Ba2AsF7 (C2/c, #15) by r2SCAN meta-GGA → electrons per atom (filled shells, Ba 5p) 5.9, band centre from the valence band top (filled shells, Ba 5p) -9.67 eV, electrons per atom (filled shells, As 4s) 1.6, band centre from the valence band top (filled shells, As 4s) -6.52 eV, electrons per atom (filled shells, As 4p) 1.3, band centre from the valence band top (filled shells, As 4p) -4.33 eV
Li6HfTi2N6 (P-3, #147) by r2SCAN meta-GGA → electrons per atom (filled shells, Hf 5d) 2.1, band centre from the valence band top (filled shells, Hf 5d) -3.17 eV, electrons per atom (filled shells, Ti 3d) 2.2, band centre from the valence band top (filled shells, Ti 3d) -2.79 eV, electrons per atom (filled shells, N 2p) 4.5, band centre from the valence band top (filled shells, N 2p) -2.40 eV
Ni2VTe2Se (P21/m, #11) by r2SCAN+rVV10 → electrons per atom (filled shells, Ni 3d) 8.9, band centre from the Fermi level (filled shells, Ni 3d) -2.13 eV, electrons per atom (filled shells, V 3d) 3.9, band centre from the Fermi level (filled shells, V 3d) -2.03 eV, electrons per atom (filled shells, Te 5s) 1.8, band centre from the Fermi level (filled shells, Te 5s) -11.73 eV
Zr3AuC (Cmcm, #63) by r2SCAN meta-GGA → electrons per atom (filled shells, Zr 4d) 2.9, band centre from the Fermi level (filled shells, Zr 4d) -2.14 eV, electrons per atom (filled shells, Au 5d) 9.5, band centre from the Fermi level (filled shells, Au 5d) -5.34 eV, electrons per atom (filled shells, C 2p) 3.3, band centre from the Fermi level (filled shells, C 2p) -3.07 eV
W2Co3Si Laves phase by r2SCAN meta-GGA → electrons per atom (filled shells, W 5d) 5.0, band centre from the Fermi level (filled shells, W 5d) -3.03 eV, electrons per atom (filled shells, Co 3d) 7.9, band centre from the Fermi level (filled shells, Co 3d) -2.29 eV, electrons per atom (filled shells, Si 3p) 3.0, band centre from the Fermi level (filled shells, Si 3p) -4.94 eV
LaPdGe (P-6m2, #187) by r2SCAN meta-GGA → electrons per atom (filled shells, Ge 4s) 1.4, band centre from the Fermi level (filled shells, Ge 4s) -8.41 eV, electrons per atom (filled shells, Ge 4p) 2.9, band centre from the Fermi level (filled shells, Ge 4p) -2.21 eV
C5H3ClN6Pd (C2/c, #15) by r2SCAN+rVV10 → electrons per atom (filled shells, H 1s) 0.7, band centre from the valence band top (filled shells, H 1s) -5.90 eV, electrons per atom (filled shells, Cl 3p) 5.5, band centre from the valence band top (filled shells, Cl 3p) -1.42 eV
Sr3Ga10TiO20 (C2/m) by r2SCAN meta-GGA → electrons per atom (filled shells, O 2p) 5.0, band centre from the valence band top (filled shells, O 2p) -2.06 eV
dimagnesium iron hexahydride (Fm-3m, #225) by r2SCAN meta-GGA → electrons per atom (filled shells, Fe 3d) 7.4, band centre from the valence band top (filled shells, Fe 3d) -0.92 eV, electrons per atom (filled shells, H 1s) 1.4, band centre from the valence band top (filled shells, H 1s) -4.05 eV
Zr(NH3)F4 (P-1) by r2SCAN+rVV10 → electrons per atom (filled shells, Zr 4d) 1.5, band centre from the valence band top (filled shells, Zr 4d) -3.68 eV, electrons per atom (filled shells, N 2p) 4.3, band centre from the valence band top (filled shells, N 2p) -3.28 eV, electrons per atom (filled shells, H 1s) 0.4, band centre from the valence band top (filled shells, H 1s) -4.74 eV
V3O6(AsO4) (P-4m2, #115) by r2SCAN+rVV10 → electrons per atom (filled shells, V 3d) 2.9, band centre from the valence band top (filled shells, V 3d) -3.90 eV, electrons per atom (filled shells, As 4s) 0.5, band centre from the valence band top (filled shells, As 4s) -8.98 eV, electrons per atom (filled shells, As 4p) 1.1, band centre from the valence band top (filled shells, As 4p) -5.22 eV
Rb2KGaBr4 (P2/m, #10) by r2SCAN+rVV10 → electrons per atom (filled shells, Ga 4p) 0.9, electrons per atom (filled shells, Br 4p) 5.7, band centre from the valence band top (filled shells, Br 4p) -1.55 eV
LaAmBr4 (C2/c, #15) by r2SCAN+rVV10 → electrons per atom (filled shells, Am 5f) 7.0, band centre from the valence band top (filled shells, Am 5f) -1.41 eV, electrons per atom (filled shells, Br 4p) 5.3, band centre from the valence band top (filled shells, Br 4p) -5.87 eV
CaMg2Au8 (C2/m, #12) by r2SCAN meta-GGA → electrons per atom (filled shells, Au 5d) 9.8, band centre from the Fermi level (filled shells, Au 5d) -4.60 eV
Tl2TeI6 (P21/c) by r2SCAN+rVV10 → electrons per atom (filled shells, I 5p) 5.2, band centre from the valence band top (filled shells, I 5p) -1.46 eV
YHf2P3 (Immm, #71) by r2SCAN meta-GGA → electrons per atom (filled shells, Y 4d) 2.2, electrons per atom (filled shells, Hf 5d) 3.0, electrons per atom (filled shells, P 3p) 3.9, band centre from the Fermi level (filled shells, P 3p) -4.02 eV
Y5PtS4 (I4/mmm) by r2SCAN meta-GGA → electrons per atom (filled shells, Y 4d) 2.1, electrons per atom (filled shells, Pt 5d) 9.0, band centre from the Fermi level (filled shells, Pt 5d) -3.61 eV, electrons per atom (filled shells, S 3p) 4.7, band centre from the Fermi level (filled shells, S 3p) -5.32 eV
CuCrF6 (P-1, #2) by r2SCAN+U → electrons per atom (filled shells, Cu 3d) 9.0, band centre from the valence band top (filled shells, Cu 3d) -3.13 eV, electrons per atom (filled shells, Cr 3d) 3.6, band centre from the valence band top (filled shells, Cr 3d) -3.38 eV, electrons per atom (filled shells, F 2p) 5.6, band centre from the valence band top (filled shells, F 2p) -3.32 eV
Zr2CuAuIn2 (Pm, #6) by r2SCAN meta-GGA → electrons per atom (filled shells, In 5s) 1.2, band centre from the valence band top (filled shells, In 5s) -5.73 eV, electrons per atom (filled shells, In 5p) 2.6, band centre from the valence band top (filled shells, In 5p) -2.06 eV
MgTi3O6 (R-3, #148) by r2SCAN+U → electrons per atom (filled shells, Ti 3d) 2.0, band centre from the valence band top (filled shells, Ti 3d) -4.38 eV, electrons per atom (filled shells, O 2p) 5.1, band centre from the valence band top (filled shells, O 2p) -5.00 eV
Y2RuAuAl4 (Amm2, #38) by r2SCAN meta-GGA → electrons per atom (filled shells, Al 3p) 2.2, band centre from the Fermi level (filled shells, Al 3p) -2.89 eV
Li2EuSiS4 (I-42m, #121) by r2SCAN meta-GGA → electrons per atom (filled shells, Eu 5d) 1.3, electrons per atom (filled shells, Eu 4f) 7.0, band centre from the valence band top (filled shells, Eu 4f) -0.05 eV, electrons per atom (filled shells, Si 3p) 2.2, electrons per atom (filled shells, S 3p) 4.9, band centre from the valence band top (filled shells, S 3p) -4.28 eV
Au13Zn3 (P4mm, #99) by r2SCAN meta-GGA → electrons per atom (filled shells, Au 5d) 9.8, band centre from the Fermi level (filled shells, Au 5d) -4.58 eV, electrons per atom (filled shells, Zn 3d) 10, band centre from the Fermi level (filled shells, Zn 3d) -7.77 eV
BaPt4Al6 (P-6m2) by r2SCAN meta-GGA → electrons per atom (filled shells, Ba 5p) 5.9, band centre from the Fermi level (filled shells, Ba 5p) -12.95 eV, electrons per atom (filled shells, Pt 5d) 9.1, band centre from the Fermi level (filled shells, Pt 5d) -3.95 eV, electrons per atom (filled shells, Al 3p) 2.2, band centre from the Fermi level (filled shells, Al 3p) -3.89 eV